DFT results

compound, space group, system, functional, longest distance from Hf to its first shell of neighbours [Å], strain normal to the (100) plane [%]
Hf3S4Te2, C2/m, +2% (100) biaxial strain, rVV10, 2.892, -1.859